Computed values

According to LAK, fcc Sn has a cell volume V (4 atoms) of 118.8 Å³ and a volume per atom of 29.70 Å³.